First-principles data

* trigonal ordered CuAl0.5Ga0.5Se2 (P-3m1): DFT-PBE cell volume V 185.3 Å³, number of atoms in the cell 8
* monoclinic Ag3BiSe4 (C2/m): r2SCAN+rVV10 unit cell volume (16 atoms) 363.4 Å³
* orthorhombic BiSeI (Pnma): revTPSS cell volume V (12 atoms) 397.6 Å³
* rhombohedral Ag6VF12 (R-3): DFT-r2SCAN unit cell volume (hexagonal axes, Z = 3) 852.7 Å³